Calculated properties

Calculations on C1 Hf1 N1 Ti1 (#12) with DFT (r2SCAN) yield a mean distance from Hf to its 6 nearest neighbours of 2.254 Å.